{"compound": "YMg₅Cu₂", "space_group": "Immm", "method": "r²SCAN", "interband ε2 (3 eV)": 8.1, "interband ε2 (5 eV)": 2.3}